compound	symmetry	functional	result
tetragonal Ba2FeO3Br	P4/nmm	r²SCAN+U+rVV10	formation energy -2.52 eV per atom
orthorhombic Ba3Zn3N4	Pmmm	DFT-r2SCAN	density 5.47 g/cm³; energy above competing phases 58 meV/atom; cohesive energy 3.45 eV/atom; states at Fermi level 0.21 per eV per atom